Computed values

Within PBEsol+DMFT, CoInSi in P21/m, monoclinic (ε_biax = +1% in the (010) plane) is found to have an electronic heat capacity coefficient γ of 4.899 mJ/(mol K²). TiSn2Te6 in R-3 was studied in PBEsol+DMFT, where its electronic heat capacity coefficient γ equals 17.199 mJ/(mol K²). Within PBEsol+DMFT, a slab cut parallel to the (0001) plane of Ti4Al3 (~11 Å thick) is found to have an electronic heat capacity coefficient γ of 22.015 mJ/(mol K²). Within PBEsol+DMFT, A15 V3Si in Pm-3n (+1.5% shear strain between [110] and [001]) is found to have an electronic heat capacity coefficient γ of 23.988 mJ/(mol K²). As measured, unstrained V3Si (A15, Pm-3n) has a Sommerfeld coefficient of 52.8 mJ/(mol K²). Within PBEsol+DMFT, Pd5Cu2Sb in I4/mmm, tetragonal is found to have an electronic heat capacity coefficient γ of 8.568 mJ/(mol K²). Sc5Co4Ni in P4/mmm, tetragonal was studied in PBEsol+DMFT, where its electronic heat capacity coefficient γ equals 28.29 mJ/(mol K²). Within PBEsol+DMFT, a slab cut parallel to the (100) plane of Ti2Pd2Ag (around 15 Å in thickness, indices relative to the ordered structure's axes, outermost Pd exchanged for Au) is found to have an electronic heat capacity coefficient γ of 19.975 mJ/(mol K²). Within PBEsol+DMFT, Pt2NiAl in P4/mmm, tetragonal is found to have an electronic heat capacity coefficient γ of 15.684 mJ/(mol K²).